Calculated properties

* La₂CuZnAs₂O₂ [P4̄m2, #115]: r2SCAN elastic constant (C11) 154 GPa, elastic constant (C12) 49.2 GPa, elastic constant (C13) 57.0 GPa, elastic constant (C33) 84.5 GPa, elastic constant (C44) 40.4 GPa, elastic constant (C66) 49.9 GPa